Calculated properties

## zirconium tin oxide (ZrSnO4) [Pmn21]
r2SCAN meta-GGA results
unit cell volume: 149.9 Å³
number of atoms in the cell: 12

## intermetallic NdPdSn [P-62m]
GGA-PBE results
unit cell volume: 211.0 Å³
number of atoms in the cell: 9
volume per atom: 23.44 Å³

## rhombohedral AlBiO3
r2SCAN meta-GGA results
cell volume V (hexagonal axes, Z = 6): 333.9 Å³

## tetragonal Al3Zr
HSE06 hybrid DFT results
unit-cell volume (16 atoms): 275.8 Å³

## B4N2PAs [Cm]
GGA-PBEsol results
unit cell volume: 146.7 Å³
number of atoms in the cell: 16

## Cu2Al [I4/mmm]
SevenNet-l3i5 (machine-learned potential) results
unit cell volume (6 atoms): 76.14 Å³
volume per atom: 12.69 Å³

## CaPtIn2 [Cmcm]
HSE06 hybrid DFT results
unit cell volume (16 atoms): 364.9 Å³

## SrAuZn2Ge [Fmm2]
MACE-MPA-0 (machine-learned potential) results
volume of the unit cell (Z = 4): 424.5 Å³
volume per atom: 21.22 Å³

## intermetallic Ti12ZnSn3 [Pmmm]
r2SCAN meta-GGA results
unit cell volume (Z = 1): 281.8 Å³

## B19 PdTi [Pmma]
revPBE results
unit cell volume: 64.12 Å³
number of atoms in the cell: 4

## intermetallic Co2AuSn4 [R-3m]
GGA-PBEsol results
volume of the conventional unit cell (hexagonal axes): 399.0 Å³
number of atoms in the cell: 21
volume per atom: 19.00 Å³

## intermetallic Ca3Sc [P312]
r2SCAN meta-GGA results
unit cell volume (Z = 12): 1835 Å³

## Ca3Ti3Cu4 [Pmmn]
r2SCAN meta-GGA results
conventional cell volume (Z = 2): 429.2 Å³

## KSbO3-type Ir3La3O11
r2SCAN meta-GGA results
conventional cell volume (68 atoms): 857.5 Å³

## GaAlBr2Cl2 [Fmm2]
r2SCAN+D4 results
cell volume V: 731.0 Å³
number of atoms in the cell: 24

## ZnAlAsTe [R3m]
r2SCAN+rVV10 results
unit cell volume (hexagonal axes, 12 atoms): 302.8 Å³

## cadmium hafnium oxide (CdHfO3) [Cmcm]
mBEEF results
unit-cell volume (20 atoms): 246.1 Å³
volume per atom: 12.30 Å³

## intermetallic Ni2Rh3Pt10Ag3 [P-3m1]
r2SCAN meta-GGA results
cell volume V (Z = 2): 536.4 Å³

## intermetallic Sc3Zr2TiCo6 [Cmmm]
PET-OMat-S (machine-learned potential) results
cell volume (24 atoms): 368.5 Å³
volume per atom: 15.36 Å³

## strontium calcium oxide (SrCaO2) [I41/amd]
vdW-DF-C09 results
unit cell volume: 243.9 Å³
number of formula units Z: 4

## potassium silver oxide (KAgO2) [Cmcm]
DFT-LDA results
cell volume V (16 atoms): 274.1 Å³

## NbSn2Al3Ca3O14 [P321]
revTPSS results
volume of the conventional unit cell: 295.8 Å³
number of formula units Z: 1
volume per atom: 12.86 Å³

## Mg2HgZnS4 [R3m]
r2SCAN meta-GGA results
unit-cell volume (hexagonal axes): 544.0 Å³
number of atoms in the cell: 24
volume per atom: 22.67 Å³

## zinc indium aluminum telluride (ZnInAlTe4) [I-4]
HISS+SOC results
volume of the conventional unit cell (14 atoms): 454.0 Å³

## strontium bismuth oxide (Sr7Bi23O40) [C2/m]
r2SCAN+rVV10 results
conventional cell volume: 2575 Å³
number of formula units Z: 2
volume per atom: 18.39 Å³

## γ-GaSe [R3m]
HSE06+D3 results
unit cell volume (hexagonal axes, 12 atoms): 298.8 Å³

## BaMnO2 [Cmcm]
HSE06 hybrid DFT results
unit cell volume (Z = 4): 271.9 Å³
volume per atom: 16.99 Å³

## NaLiBa2B12Se2 [C2/m]
r2SCAN meta-GGA results
volume of the unit cell (72 atoms): 992.9 Å³

## Sr2AlMnO5F [Pmmm]
MACE-MPA-0 (machine-learned potential) results
remark: not the ground state
cell volume V (10 atoms): 115.3 Å³

## HfGe3O8 [Pm]
GGA-PBE results
volume of the unit cell: 177.1 Å³
number of formula units Z: 1
volume per atom: 14.76 Å³

## Sn3Ge2C9 [R3m]
GGA-PBE results
conventional cell volume (hexagonal axes): 511.4 Å³
number of formula units Z: 3
volume per atom: 12.18 Å³

## Al4Ga4P5As3 [Pmm2]
GFN1-xTB (tight binding) results
unit cell volume: 354.1 Å³
number of formula units Z: 1